With PBE+U, we obtain for Fe4O5 in Cmcm, no. 63 a conventional cell volume (36 atoms) of 375.5 Å³.
With HSE12s, we obtain for CuPt2B in P-3m1, no. 164 (remark: doubtful: it relaxed to a cell whose proportions differ from the given one's by over 8%) a conventional cell volume (4 atoms) of 52.59 Å³.
With LDA, we obtain for HgMg2S2Se in Cm, no. 8 a conventional cell volume (Z = 2) of 285.0 Å³ and a volume per atom of 23.75 Å³.
Calculations on Zr3TaN4 in P4/mmm with PBEsol yield a conventional cell volume (Z = 1) of 91.44 Å³.
With r²SCAN, we obtain for Ge2Si in Cmcm a conventional cell volume (24 atoms) of 524.2 Å³.
Calculations on VCrLa2O6 in P4/mmm, no. 123 with MACE-MPA-0 (machine-learned potential) yield a conventional cell volume (Z = 1) of 122.6 Å³.
With r2SCAN+rVV10, we obtain for Cu3AlP2 in Pmm2 a conventional cell volume (72 atoms) of 1104 Å³.
Calculations on ZnAu2Pd in P4mm, no. 99 with PBEsol yield a conventional cell volume (Z = 1) of 61.66 Å³.
With rigid-ion Morse (force field), we obtain for TiSn3O8 in C222 a conventional cell volume (Z = 2) of 306.3 Å³.
Calculations on InAu2PdSb2 in P-4m2, no. 115 with PBEsol yield a conventional cell volume (Z = 1) of 135.3 Å³.
Calculations on AgYTe2 in P-421m, no. 113 with PET-OMat-S (machine-learned potential) yield a conventional cell volume of 239.1 Å³ and a number of atoms in the cell of 8.
With r²SCAN, we obtain for FeHf10Sb5 in I422, no. 97 a conventional cell volume of 668.5 Å³ and a number of atoms in the cell of 32.